La₃Mg₂In in P4/mmm, #123 was studied in r²SCAN, where its orbital-resolved DOS at EF for La 5d (eV⁻¹ per La atom) equals 1.55, its orbital-resolved DOS at EF for La 4f (eV⁻¹ per La atom) equals 0.15, its orbital-resolved DOS at EF for In 5s (eV⁻¹ per In atom) equals 0.036 and its orbital-resolved DOS at EF for In 5p (eV⁻¹ per In atom) equals 0.68. Within r²SCAN, Ti3RhSi3 in Cmcm is found to have an orbital-resolved DOS at EF for Ti 3d (eV⁻¹ per Ti atom) of 0.77, an orbital-resolved DOS at EF for Rh 4d (eV⁻¹ per Rh atom) of 0.44 and an orbital-resolved DOS at EF for Si 3p (eV⁻¹ per Si atom) of 0.080. Within r²SCAN, Ta₃Rh₂Ir in P4/mmm, #123 is found to have an orbital-resolved DOS at EF for Ta 5d (eV⁻¹ per Ta atom) of 0.87, an orbital-resolved DOS at EF for Rh 4d (eV⁻¹ per Rh atom) of 0.38 and an orbital-resolved DOS at EF for Ir 5d (eV⁻¹ per Ir atom) of 0.35. MgIn₁₂Ga₇ in R3̄, #148 was studied in r²SCAN, where its orbital-resolved DOS at EF for In 5s (eV⁻¹ per In atom) equals 0.099, its orbital-resolved DOS at EF for In 5p (eV⁻¹ per In atom) equals 0.30, its orbital-resolved DOS at EF for Ga 4s (eV⁻¹ per Ga atom) equals 0.075 and its orbital-resolved DOS at EF for Ga 4p (eV⁻¹ per Ga atom) equals 0.35. Hf₂Ag₃ in P4/nmm, #129 was studied in r²SCAN, where its orbital-resolved DOS at EF for Hf 5d (eV⁻¹ per Hf atom) equals 0.42 and its orbital-resolved DOS at EF for Ag 4d (eV⁻¹ per Ag atom) equals 0.022. Within r²SCAN, LaCu2GaGe in P4/nmm is found to have an orbital-resolved DOS at EF for La 5d (eV⁻¹ per La atom) of 0.65, an orbital-resolved DOS at EF for La 4f (eV⁻¹ per La atom) of 0.085, an orbital-resolved DOS at EF for Cu 3d (eV⁻¹ per Cu atom) of 0.13, an orbital-resolved DOS at EF for Ga 4s (eV⁻¹ per Ga atom) of 0.039, an orbital-resolved DOS at EF for Ga 4p (eV⁻¹ per Ga atom) of 0.40 and an orbital-resolved DOS at EF for Ge 4s (eV⁻¹ per Ge atom) of 0.021. Within r²SCAN, Mn3Ru3ZnP4 in P-6m2 is found to have an orbital-resolved DOS at EF for Mn 3d (eV⁻¹ per Mn atom) of 0.55, an orbital-resolved DOS at EF for Ru 4d (eV⁻¹ per Ru atom) of 0.86, an orbital-resolved DOS at EF for Zn 3d (eV⁻¹ per Zn atom) of 0.007 and an orbital-resolved DOS at EF for P 3p (eV⁻¹ per P atom) of 0.27. BaLa2Ag2Sn2 in R-3m was studied in r²SCAN, where its orbital-resolved DOS at EF for Ba 5d (eV⁻¹ per Ba atom) equals 0.16, its orbital-resolved DOS at EF for La 5d (eV⁻¹ per La atom) equals 0.13, its orbital-resolved DOS at EF for La 4f (eV⁻¹ per La atom) equals 0.029, its orbital-resolved DOS at EF for Ag 4d (eV⁻¹ per Ag atom) equals 0.010, its orbital-resolved DOS at EF for Sn 5s (eV⁻¹ per Sn atom) equals 0.002 and its orbital-resolved DOS at EF for Sn 5p (eV⁻¹ per Sn atom) equals 0.046. Mg4Pd15Bi in P4/mmm was studied in r²SCAN, where its orbital-resolved DOS at EF for Pd 4d (eV⁻¹ per Pd atom) equals 0.84, its orbital-resolved DOS at EF for Bi 6s (eV⁻¹ per Bi atom) equals 0.036 and its orbital-resolved DOS at EF for Bi 6p (eV⁻¹ per Bi atom) equals 0.32. LaRhAl in P6̄2m, #189 was studied in r²SCAN, where its orbital-resolved DOS at EF for La 5d (eV⁻¹ per La atom) equals 0.92, its orbital-resolved DOS at EF for La 4f (eV⁻¹ per La atom) equals 0.12, its orbital-resolved DOS at EF for Rh 4d (eV⁻¹ per Rh atom) equals 0.51 and its orbital-resolved DOS at EF for Al 3p (eV⁻¹ per Al atom) equals 0.69. Sc2NiPd5 in Pbam was studied in r²SCAN, where its orbital-resolved DOS at EF for Sc 3d (eV⁻¹ per Sc atom) equals 0.35, its orbital-resolved DOS at EF for Ni 3d (eV⁻¹ per Ni atom) equals 1.38 and its orbital-resolved DOS at EF for Pd 4d (eV⁻¹ per Pd atom) equals 0.21. Mn₂Rh₃Zn in Cmmm, #65 was studied in r²SCAN, where its orbital-resolved DOS at EF for Mn 3d (eV⁻¹ per Mn atom) equals 0.38, its orbital-resolved DOS at EF for Rh 4d (eV⁻¹ per Rh atom) equals 0.79 and its orbital-resolved DOS at EF for Zn 3d (eV⁻¹ per Zn atom) equals 0.018. Ba₃Mg₇Sn₄ in C2/m, #12 was studied in r²SCAN, where its orbital-resolved DOS at EF for Ba 5d (eV⁻¹ per Ba atom) equals 0.45, its orbital-resolved DOS at EF for Sn 5s (eV⁻¹ per Sn atom) equals 0.024 and its orbital-resolved DOS at EF for Sn 5p (eV⁻¹ per Sn atom) equals 0.40. IrAgBi6 in C2/m was studied in r2SCAN+rVV10, where its orbital-resolved DOS at EF for Ir 5d (eV⁻¹ per Ir atom) equals 0.55, its orbital-resolved DOS at EF for Ag 4d (eV⁻¹ per Ag atom) equals 0.12, its orbital-resolved DOS at EF for Bi 6s (eV⁻¹ per Bi atom) equals 0.055 and its orbital-resolved DOS at EF for Bi 6p (eV⁻¹ per Bi atom) equals 0.39. Nb₃Mo₂Rh in Cmmm, #65 was studied in r²SCAN, where its orbital-resolved DOS at EF for Nb 4d (eV⁻¹ per Nb atom) equals 0.45, its orbital-resolved DOS at EF for Mo 4d (eV⁻¹ per Mo atom) equals 0.44 and its orbital-resolved DOS at EF for Rh 4d (eV⁻¹ per Rh atom) equals 0.66. Within r²SCAN, Hf₅ZnSb₃ in P6₃/mcm, #193 is found to have an orbital-resolved DOS at EF for Hf 5d (eV⁻¹ per Hf atom) of 0.57, an orbital-resolved DOS at EF for Zn 3d (eV⁻¹ per Zn atom) of 0.015, an orbital-resolved DOS at EF for Sb 5s (eV⁻¹ per Sb atom) of 0.018 and an orbital-resolved DOS at EF for Sb 5p (eV⁻¹ per Sb atom) of 0.080. Within r²SCAN, La₁₂Fe₆Bi in Im3̄, #204 is found to have an orbital-resolved DOS at EF for La 5d (eV⁻¹ per La atom) of 0.74, an orbital-resolved DOS at EF for La 4f (eV⁻¹ per La atom) of 0.076, an orbital-resolved DOS at EF for Fe 3d (eV⁻¹ per Fe atom) of 0.57, an orbital-resolved DOS at EF for Bi 6s (eV⁻¹ per Bi atom) of 0.027 and an orbital-resolved DOS at EF for Bi 6p (eV⁻¹ per Bi atom) of 0.23. Within r²SCAN, Er₂MnC₄ in P1̄, #2 is found to have an orbital-resolved DOS at EF for Er 5d (eV⁻¹ per Er atom) of 0.21, an orbital-resolved DOS at EF for Mn 3d (eV⁻¹ per Mn atom) of 0.58 and an orbital-resolved DOS at EF for C 2p (eV⁻¹ per C atom) of 0.16. Within r²SCAN, Y₆IrSn₂ in P6̄2m, #189 is found to have an orbital-resolved DOS at EF for Y 4d (eV⁻¹ per Y atom) of 0.85, an orbital-resolved DOS at EF for Ir 5d (eV⁻¹ per Ir atom) of 0.44, an orbital-resolved DOS at EF for Sn 5s (eV⁻¹ per Sn atom) of 0.018 and an orbital-resolved DOS at EF for Sn 5p (eV⁻¹ per Sn atom) of 0.22. Rb₂Cr₃As₃ in Amm2, #38 was studied in r²SCAN, where its orbital-resolved DOS at EF for Cr 3d (eV⁻¹ per Cr atom) equals 0.33, its orbital-resolved DOS at EF for As 4s (eV⁻¹ per As atom) equals 0.007 and its orbital-resolved DOS at EF for As 4p (eV⁻¹ per As atom) equals 0.19. Within r²SCAN, TiNi₁₂ in I4/mmm, #139 is found to have an orbital-resolved DOS at EF for Ti 3d (eV⁻¹ per Ti atom) of 0.84 and an orbital-resolved DOS at EF for Ni 3d (eV⁻¹ per Ni atom) of 1.19. Within r²SCAN, Co5Ga in C2/m is found to have an orbital-resolved DOS at EF for Co 3d (eV⁻¹ per Co atom) of 0.76, an orbital-resolved DOS at EF for Ga 4s (eV⁻¹ per Ga atom) of 0.044 and an orbital-resolved DOS at EF for Ga 4p (eV⁻¹ per Ga atom) of 0.25. MgZn in Cmmm was studied in r²SCAN, where its orbital-resolved DOS at EF for Zn 3d (eV⁻¹ per Zn atom) equals 0.005. CaLa₃Co in C2/m, #12 was studied in r²SCAN, where its orbital-resolved DOS at EF for Ca 3d (eV⁻¹ per Ca atom) equals 0.49, its orbital-resolved DOS at EF for La 5d (eV⁻¹ per La atom) equals 1.12, its orbital-resolved DOS at EF for La 4f (eV⁻¹ per La atom) equals 0.085 and its orbital-resolved DOS at EF for Co 3d (eV⁻¹ per Co atom) equals 0.28. Within r²SCAN, CaPdPtGa₂ in P4/nmm, #129 is found to have an orbital-resolved DOS at EF for Ca 3d (eV⁻¹ per Ca atom) of 0.45, an orbital-resolved DOS at EF for Pd 4d (eV⁻¹ per Pd atom) of 0.34, an orbital-resolved DOS at EF for Pt 5d (eV⁻¹ per Pt atom) of 0.29, an orbital-resolved DOS at EF for Ga 4s (eV⁻¹ per Ga atom) of 0.068 and an orbital-resolved DOS at EF for Ga 4p (eV⁻¹ per Ga atom) of 0.58. Zr3Rh2Si4 in C2/m was studied in r²SCAN, where its orbital-resolved DOS at EF for Zr 4d (eV⁻¹ per Zr atom) equals 0.60, its orbital-resolved DOS at EF for Rh 4d (eV⁻¹ per Rh atom) equals 0.43 and its orbital-resolved DOS at EF for Si 3p (eV⁻¹ per Si atom) equals 0.13. Hf2NiAs2 in P63/mmc was studied in r²SCAN, where its orbital-resolved DOS at EF for Hf 5d (eV⁻¹ per Hf atom) equals 0.23, its orbital-resolved DOS at EF for Ni 3d (eV⁻¹ per Ni atom) equals 0.057, its orbital-resolved DOS at EF for As 4s (eV⁻¹ per As atom) equals 0.006 and its orbital-resolved DOS at EF for As 4p (eV⁻¹ per As atom) equals 0.026. Within r²SCAN, LaRuIrGa2 in I-4m2 is found to have an orbital-resolved DOS at EF for La 5d (eV⁻¹ per La atom) of 0.53, an orbital-resolved DOS at EF for La 4f (eV⁻¹ per La atom) of 0.034, an orbital-resolved DOS at EF for Ru 4d (eV⁻¹ per Ru atom) of 0.36, an orbital-resolved DOS at EF for Ir 5d (eV⁻¹ per Ir atom) of 0.14, an orbital-resolved DOS at EF for Ga 4s (eV⁻¹ per Ga atom) of 0.020 and an orbital-resolved DOS at EF for Ga 4p (eV⁻¹ per Ga atom) of 0.20. CrPd6Zn5 in Cmmm was studied in r²SCAN, where its orbital-resolved DOS at EF for Cr 3d (eV⁻¹ per Cr atom) equals 0.65, its orbital-resolved DOS at EF for Pd 4d (eV⁻¹ per Pd atom) equals 0.12 and its orbital-resolved DOS at EF for Zn 3d (eV⁻¹ per Zn atom) equals 0.006. Within r²SCAN, HfZrCo₂ in P4/mmm, #123 is found to have an orbital-resolved DOS at EF for Hf 5d (eV⁻¹ per Hf atom) of 0.51, an orbital-resolved DOS at EF for Zr 4d (eV⁻¹ per Zr atom) of 0.66 and an orbital-resolved DOS at EF for Co 3d (eV⁻¹ per Co atom) of 0.17. Within r²SCAN, Mg₈Ag₂In in Imm2, #44 is found to have an orbital-resolved DOS at EF for Ag 4d (eV⁻¹ per Ag atom) of 0.021, an orbital-resolved DOS at EF for In 5s (eV⁻¹ per In atom) of 0.059 and an orbital-resolved DOS at EF for In 5p (eV⁻¹ per In atom) of 0.48. Hf₄AuC₂Bi in P6̄m2, #187 was studied in r²SCAN, where its orbital-resolved DOS at EF for Hf 5d (eV⁻¹ per Hf atom) equals 0.75, its orbital-resolved DOS at EF for Au 5d (eV⁻¹ per Au atom) equals 0.12, its orbital-resolved DOS at EF for C 2p (eV⁻¹ per C atom) equals 0.14, its orbital-resolved DOS at EF for Bi 6s (eV⁻¹ per Bi atom) equals 0.015 and its orbital-resolved DOS at EF for Bi 6p (eV⁻¹ per Bi atom) equals 0.26.